{"compound": "La2Pt3AlGe4", "space_group": "P-4m2, no. 115", "method": "r2SCAN", "reflectance (λ = 450 nm) [%]": 47, "reflectance (λ = 550 nm) [%]": 46, "reflectance (λ = 633 nm) [%]": 45, "reflectance (λ = 650 nm) [%]": 46}